## α-Ge3N4
r2SCAN results
total spin moment: 0.00 μB/formula unit

## Be3Ga7AlI16 (P1, no. 1)
r2SCAN results
total spin moment: 0.00 μB/formula unit

## YPaO4 (I41/amd, no. 141)
r2SCAN results
total spin moment: 0.00 μB/formula unit

## Fe3Pt (Fm-3m, no. 225)
r2SCAN results
total spin moment: 9.39 μB/formula unit

## BeRh2O4 (Fd-3m, no. 227)
r2SCAN results
total spin moment: 0.00 μB/formula unit

## MgGa (I41/a, no. 88)
r2SCAN results
total spin moment: 0.00 μB/formula unit

## FeIr (P4/nmm)
r2SCAN results
total spin moment: 0.00 μB/formula unit

## Fe6Co5Ni (Pmmm, no. 47)
r2SCAN results
remark: another spin order may be lower
total spin moment: 27.94 μB/formula unit

## NaCu7P8N16 (I-4, no. 82)
B3LYP results
total spin moment: 0.00 μB/formula unit

## BaMn2Sb2 (I4/mmm, no. 139)
LDA results
remark: not the ground state
total spin moment: 6.73 μB/formula unit

## CdZn3S4 (I-42m, no. 121)
r²SCAN+rVV10 results
total spin moment: 0.00 μB/formula unit

## NaY2InSe4 (P2/c, no. 13)
r²SCAN+rVV10 results
total spin moment: 0.00 μB/formula unit

## Bi2ScO4Cl (P4/mmm, no. 123)
r²SCAN+rVV10 results
total spin moment: 0.00 μB/formula unit

## In2SeS (P3m1)
r²SCAN+rVV10 results
total spin moment: 0.00 μB/formula unit

## CaMn2Se3 (P-3m1, no. 164)
LDA results
remark: not the ground state
total spin moment: 9.39 μB/formula unit

## Ni2Pd2Cu (Cmcm, no. 63)
HSEsol results
remark: another spin order may be lower
total spin moment: 2.09 μB/formula unit

## vacancy-ordered double perovskite Cs2PbCl6
PBE results
total spin moment: 0.00 μB/formula unit

## α-eucryptite (LiAlSiO4)
r2SCAN results
total spin moment: 0.00 μB/formula unit

## CaPrGa2 (Amm2)
r2SCAN results
remark: 4f moments left out
total spin moment: 0.00 μB/formula unit

## LaHf2N4 (Pnma, no. 62)
r2SCAN results
remark: the magnetic order is undecided
total spin moment: 0.6 μB/formula unit

## La2TiVO6 (P4/mmm, no. 123)
PBEsol results
remark: another spin order may be lower
total spin moment: 1.38 μB/formula unit

## Nd3Ag4Sn4 (Immm)
r2SCAN results
remark: 4f moments left out
total spin moment: 0.00 μB/formula unit

## MnFe3 (P2/m, no. 10)
rSCAN results
remark: another spin order may be lower
total spin moment: 11.49 μB/formula unit

## U3N4S (R-3m, no. 166)
r2SCAN results
total spin moment: 4.0 μB/formula unit

## FeCu7 (I4/mmm, no. 139)
LDA results
remark: another spin order may be lower
total spin moment: 2.83 μB/formula unit

## Ca7GeN6 (Pbcn)
r2SCAN results
total spin moment: 0.00 μB/formula unit

## Cu5CdSn2Te4Se4 (P-42m, no. 111)
r2SCAN results
total spin moment: 0.00 μB/formula unit

## Fr2MnI2Cl4 (I4/mmm, no. 139)
LAK results
remark: another spin order may be lower
total spin moment: 3.00 μB/formula unit

## Ag2CuPuCl8 (P-1, no. 2)
r²SCAN+rVV10 results
total spin moment: 0.00 μB/formula unit

## Ba2RuMnO6 (C2/m, no. 12)
r2SCAN results
remark: other calculations of this phase find no net moment
total spin moment: 1.0 μB/formula unit

## Y2PtSn (P4/mmm, no. 123)
r²SCAN+rVV10 results
total spin moment: 0.00 μB/formula unit

## Ni2SeBr2 (P-3m1, no. 164)
HSE06+D3 results
total spin moment: 0.00 μB/formula unit